Calculated properties

PBEsol+DMFT gives CoTaTe2 in #14 a γel of 6.980 mJ/(mol K²).
PBEsol+DMFT predicts that Co6Cu in #12 has a γel of 88.41 mJ/(mol K²).
PBEsol+DMFT predicts that MoVS4 in R3m has a γel of 11.118 mJ/(mol K²).
PBEsol+DMFT predicts that CaCo2Ge2Lu in #12 has a γel of 17.610 mJ/(mol K²).
PBEsol+DMFT predicts that Cu2Ga2S5 in #164 (at the lattice parameters of Mn2Ga2S5) has a γel of 9.333 mJ/(mol K²).
PBEsol+DMFT gives a (110)-oriented HfMn2Nb surface in #123 (thickness t = 6.5 Å) a γel of 43.52 mJ/(mol K²).
PBEsol+DMFT predicts that Mo3Pt in #223 (at the lattice parameters of Nb3Pt) has a γel of 12.616 mJ/(mol K²).
PBEsol+DMFT gives BCaCo3Cu in #191 a γel of 43.794 mJ/(mol K²).
PBEsol+DMFT predicts that CoIr2Zr in #12 has a γel of 11.888 mJ/(mol K²).
PBEsol+DMFT gives CoNi in #51 a γel of 47.16 mJ/(mol K²).
PBEsol+DMFT predicts that AuLa2Rh2 in #10 has a γel of 8.490 mJ/(mol K²).
PBEsol+DMFT gives AsCaNi4P2 in #123 a γel of 13.808 mJ/(mol K²).
PBEsol+DMFT predicts that BFe3 in #62 has a γel of 44.56 mJ/(mol K²).
PBEsol+DMFT predicts that a (001)-oriented O6TaTi2 surface in #136 (thickness t = 4.5 Å) has a γel of 21.159 mJ/(mol K²).
PBEsol+DMFT gives the (101) surface of Hf2MnB2 in P4/mbm (4.4 Å film) a γel of 11.650 mJ/(mol K²).
PBEsol+DMFT gives CoPd3Ni4 in P4/mmm a γel of 149.36 mJ/(mol K²).
PBEsol+DMFT predicts that AgTi in #221 has a γel of 19.790 mJ/(mol K²).
PBEsol+DMFT gives RuSiY in #129 a γel of 4.602 mJ/(mol K²).
PBEsol+DMFT gives MoRuTaV in #99 a γel of 4.512 mJ/(mol K²).
PBEsol+DMFT gives AsMg2Ni3 in #166 a γel of 10.152 mJ/(mol K²).
PBEsol+DMFT predicts that a slab model of the (11-20) surface of AsBaPd (thickness: approx. 9 Å) has a γel of 4.251 mJ/(mol K²).
PBEsol+DMFT gives a slab model of the (0001) surface of Al3Ti4 (around 11 angstroms thick, outermost aluminum swapped out for silicon) a γel of 32.655 mJ/(mol K²).
PBEsol+DMFT gives FePrSi2 in #63 a γel of 7.172 mJ/(mol K²).
PBEsol+DMFT gives CoMn7 in #139 a γel of 53.344 mJ/(mol K²).